Formula; Symmetry; Case; Method; Remark; Surface energy [J/m²]
RhCo2S4; No. 74; (121) surface; r2SCAN meta-GGA; -; 1.11
Na5IO6; No. 12; (11-1) surface; r2SCAN meta-GGA; -; 0.71
ZnNi2Sc2; No. 83; (201) surface, NSP calculation; r2SCAN meta-GGA; -; 1.40
pseudobrookite-type Ti2CoO5; -; (023) surface; r2SCAN+U+rVV10; -; 1.04
SnZnCu2Se2S2; No. 42; (010) surface; r2SCAN meta-GGA; may be polar; 0.47
Hf3GaY2N3; No. 63; (011) surface; r2SCAN meta-GGA; -; 1.87
Cs2Ge2Te5; No. 198; (100) surface; r2SCAN+rVV10; perhaps lowered by a distortion; 0.22
Pd3SrLi9; No. 12; (001) surface; r2SCAN+rVV10; -; 0.59
Ag2SiSe3; No. 36; (100) surface, 18.0 Å thick layer; HSE06 hybrid DFT; -; 0.09
Ga2Mg3Sb2TeSe2; No. 44; (152) surface; r2SCAN+rVV10; -; 0.58
C11b PdZr2; -; (001) surface; r2SCAN meta-GGA; -; 1.67
V2S3; No. 167; (10-11) surface, 9.3 Å thick layer; TM; doubtful: it includes the strain energy of another functional's geometry; 1.06
Zn2OSe; I-42d; (103) surface; r2SCAN meta-GGA; -; 0.65
Hf3O4(CO4); I-42m; (101) surface; r2SCAN meta-GGA; -; 1.09
PbPd2Sm; No. 51; (001) surface; r2SCAN meta-GGA; -; 0.56
Tm3ZnN; Pnma; (101) surface; r2SCAN meta-GGA; -; 1.38
Al5Ni2Zr; No. 139; (100) surface, 10.0 Å thick layer; DFT (PBEsol); -; 1.94
SrSiAs2; No. 122; (102) surface; r2SCAN+rVV10; -; 0.78
Sn2Ba6NF; No. 225; (110) surface, outermost layer 2 Ba, subsurface Ba2Sn2NF; r2SCAN+rVV10; -; 0.70
Mo5Nb; No. 65; (021) surface; r2SCAN meta-GGA; -; 3.18
NiBa2N2; No. 139; (001) surface, 12.6 Å thick layer; HSE06 hybrid DFT; -; 0.51
Ag5Hg2In5S12O48; No. 3; (10-1) surface; r2SCAN meta-GGA; -; 0.38
HfMn3Co4; Im-3m; (211) surface; r2SCAN meta-GGA; -; 2.49
PdAgZn2; P4/mmm; (110) surface, 6.0 Å film; HSE06 hybrid DFT; doubtful: it includes the strain energy of another functional's geometry; 1.08
Ni6Pd2Fe; No. 12; (100) surface, 10.2 Å thick layer; r2SCAN meta-GGA; -; 2.61
Zr2O(PO4)2; Cmce; (201) surface, ending in O (out of ZrO) over 2 O, OP, Zr (out of ZrO) and O; r2SCAN meta-GGA; -; 0.88
NiBaF6; No. 166; (11-20) surface, 7.3 Å thick layer; r2SCAN+rVV10; -; 0.40
B2CN; Pmma; (010) surface; r2SCAN meta-GGA; -; 2.36
RhTa; No. 129; (001) surface, 11.9 Å thick layer; r2SCAN meta-GGA; -; 3.02
K2SnSe3; P-1; (110) surface, ending in K over Se; r2SCAN+rVV10; -; 0.22
MnCuTlS2; No. 119; (001) surface; r2SCAN meta-GGA; may be polar; 0.61
SnRh2; No. 62; (100) surface, outermost layer Rh, subsurface Rh and Sn; r2SCAN meta-GGA; -; 1.62